Experimentally, Tb (P63/mmc) has a density of 8.272 g/cm³ (293 K). We ran optB86b-vdW on Sm-type terbium metal and found that its D_calc is 8.63 g/cm3, its energy above the lowest-energy combination of other phases is -16 meV per atom and its DOS at the Fermi level is 1.25 per eV per atom.
We ran DFT-r2SCAN on amorphous Co–W–B (60 at.% Co, 5 at.% W and 35 at.% B) (remark: a learned potential made the glass) and found that its material density is 8.837 g/cm3 and its formation energy per atom (E_form) is -0.022 eV/atom.
We ran DFT-r2SCAN on NiLaB (Pbca) and found that its D_calc is 6.75 g/cm3, its energy above the lowest-energy combination of other phases is 11 meV per atom, its cohesive energy (E_coh) is 5.34 eV/atom and its DOS at the Fermi level is 0.50 per eV per atom.
We ran DFT-r2SCAN on HfCa₄As₄ (Cmc2₁) and found that its D_calc is 4.43 g/cm3 and its cohesive energy (E_coh) is 4.22 eV/atom.
We ran DFT-r2SCAN on In₄Y₄O₁₁ (P1) and found that its D_calc is 6.42 g/cm3, its energy above the lowest-energy combination of other phases is 138 meV per atom and its cohesive energy (E_coh) is 5.73 eV/atom.
We ran r2SCAN+rVV10 on TaGaPtTe₅ (P6₃mc) and found that its D_calc is 8.12 g/cm3, its energy above the lowest-energy combination of other phases is 100 meV per atom, its cohesive energy (E_coh) is 4.08 eV/atom and its DOS at the Fermi level is 0.22 per eV per atom.
We ran r2SCAN+rVV10 on amorphous aluminum yttrium oxide (Y/(Al+Y) = 0.37) (remark: a learned potential made the glass) and found that its material density is 4.01 g/cm3.
When PtNiCo₂La₂ (Pmma) ((1,1) superlattice) is calculated with DFT-PBEsol, the D_calc is 9.308 g/cm3, the mean nearest-neighbour distance is 2.537 angstrom, the a-axis lattice constant is 4.027 angstrom, the b-axis length is 8.095 angstrom, the lattice parameter c is 7.108 angstrom and the mean bond length at the Ni site for 3-fold coordination is 2.394 angstrom.